| Crystal | Symmetry | System | Method | Mean density of states in a window of roughly ±0.4 eV centred on E_F [states/eV per atom] |
|---|---|---|---|---|
| triclinic Se10Sn3Ta2 | No. 2 | substitutional Bi on the Sn site (BiSn) (site 1 of 2), 1 in 6 | rVV10 | 0.342 |
| tetragonal AlBa7Bi2O2 | No. 139 | - | vdW-DF-cx | 0.456 |
| Cs2PdCuCl6 | I4/mmm | - | r2SCAN+SOC | 0.262 |
| YbPdPtPb | P4/mmm | 2 + 2 superlattice | TASK | 0.376 |